Simulation summary

DFT-r2SCAN predicts that Pd₃Se (Immm) has a DOS at EF of 0.73 per eV per atom.
DFT-r2SCAN predicts that Sr₂LaAu₆ (P6/mmm) has a DOS at EF of 0.47 per eV per atom.
DFT-r2SCAN predicts that LaPt₄ZnAl₂ (R3̄m) has a DOS at EF of 0.35 per eV per atom.
DFT-r2SCAN gives Au₂SnAs (R3̄m) a DOS at EF of 0.42 per eV per atom.
r2SCAN+rVV10 predicts that La4PtAsTe2 (P2/m) has a DOS at EF of 0.75 per eV per atom.
DFT-r2SCAN predicts that TiNbMoGa (P4mm) has a DOS at EF of 0.38 per eV per atom.
DFT-r2SCAN gives Sc₃Sb₂ (Pnma) a DOS at EF of 0.68 per eV per atom.
r2SCAN+rVV10 gives BaAg₂SnSb₂ (P3̄m1) a DOS at EF of 0.059 per eV per atom.
DFT-r2SCAN predicts that Y₂Ti₂GeSi (P4mm) has a DOS at EF of 0.30 per eV per atom.
DFT-r2SCAN gives Sr₂CaPd₇B₂ (R3̄m) a DOS at EF of 0.18 per eV per atom.
DFT-r2SCAN predicts that Ba₂Ir₃Al₉ (C2/c) has a DOS at EF of 0.34 per eV per atom.
DFT-r2SCAN predicts that Pd₃Au₁₃ (Amm2) has a DOS at EF of 0.30 per eV per atom.